{"compound": "CaMg2Cu", "space_group": "Cmcm", "method": "r2SCAN", "unit cell volume [Å³]": 365.8, "number of formula units Z": 4}